{"formula": "tetragonal Sr2Mg2SiGe", "sg": "P4mm", "xc": "PET-OMAD-S (machine-learned potential)", "cell volume V [Å³]": 151.7, "number of formula units Z": 1}
{"formula": "cubic ZrSn6", "sg": "Fm-3m", "xc": "MACE-MPA-0 (machine-learned potential)", "unit cell volume (Z = 4) [Å³]": 763.6, "volume per atom [Å³]": 27.27}